Simulation summary

rhombohedral RbK(IO3)2 (R3) by DFT-r2SCAN → ρ 4.30 g/cc, energy relative to the most stable decomposition products 3 meV atom⁻¹, cohesive energy 3.11 eV atom⁻¹
hexagonal Ga3O3(BO3) (P63/m) by DFT-r2SCAN → ρ 5.20 g/cc, cohesive energy 5.36 eV atom⁻¹
monoclinic rubidium cobalt iodide (Rb2CoI4) (P21/m) by DFT-PBE → ρ 3.77 g/cc, energy relative to the most stable decomposition products 4 meV atom⁻¹, cohesive energy 2.60 eV atom⁻¹ [experiment: density 4.02 g/cm³ (Sr2GeS4 type, single crystal, measured density)]
monoclinic rubidium gold iodide (RbAuI3) (C2/m) by r2SCAN+rVV10 → ρ 5.54 g/cc, energy relative to the most stable decomposition products -10 meV atom⁻¹, cohesive energy 2.55 eV atom⁻¹
CuVF7 (P21/m) by r2SCAN+U → ρ 3.25 g/cc, energy relative to the most stable decomposition products 53 meV atom⁻¹
orthorhombic Na3Al2Bi3 intermetallic (Cmcm) by r2SCAN+rVV10 → ρ 5.33 g/cc, cohesive energy 2.57 eV atom⁻¹, electronic density of states at the Fermi level N(EF) 0.035 per eV per atom
tetragonal tungsten trioxide (I41md) by DFT-r2SCAN → ρ 5.62 g/cc, energy relative to the most stable decomposition products 36 meV atom⁻¹, cohesive energy 6.40 eV atom⁻¹ [experiment: WO3 (P21/c): density 7.27 g/cm³, cohesive energy 2439.8 kJ/mol (enthalpy of atomisation at 298.15 K)]
hexagonal scandium vanadium boride (ScV2B6) (P6/mmm) by DFT-r2SCAN → ρ 4.65 g/cc, cohesive energy 6.43 eV atom⁻¹, electronic density of states at the Fermi level N(EF) 0.31 per eV per atom
Tl3AsSe3 (R3m) by DFT-PBE → ρ 5.83 g/cc, energy relative to the most stable decomposition products 61 meV atom⁻¹, cohesive energy 2.67 eV atom⁻¹
monoclinic gadolinium iridium boride (Gd2Ir11B7) (Pm) by DFT-r2SCAN → ρ 16.30 g/cc, cohesive energy 6.97 eV atom⁻¹, electronic density of states at the Fermi level N(EF) 0.28 per eV per atom
tetragonal Cd2AsI (I-42d) by r2SCAN+rVV10 → ρ 5.32 g/cc, energy relative to the most stable decomposition products 21 meV atom⁻¹, cohesive energy 2.14 eV atom⁻¹
Ba2RuH6 (Fm-3m) by r2SCAN+rVV10 → ρ 4.98 g/cc, energy relative to the most stable decomposition products -185 meV atom⁻¹, cohesive energy 3.47 eV atom⁻¹
cubic HfRh2Cd intermetallic (Fm-3m) by DFT-PBEsol → ρ 12.80 g/cc, electronic density of states at the Fermi level N(EF) 0.24 per eV per atom
rock salt potassium bromide (Fm-3m) by r2SCAN+rVV10 → ρ 2.83 g/cc, cohesive energy 3.18 eV atom⁻¹ [experiment: density 2.756 g/cm³ (single crystal), cohesive energy 140.8 kcal/mol (298 K)]
CsPbAs (R3m) by r2SCAN+rVV10 → ρ 6.22 g/cc, energy relative to the most stable decomposition products 18 meV atom⁻¹, cohesive energy 2.79 eV atom⁻¹
LaMnGa3 (P4/nmm) by DFT-r2SCAN → ρ 6.61 g/cc, energy relative to the most stable decomposition products 40 meV atom⁻¹, cohesive energy 3.68 eV atom⁻¹, electronic density of states at the Fermi level N(EF) 0.24 per eV per atom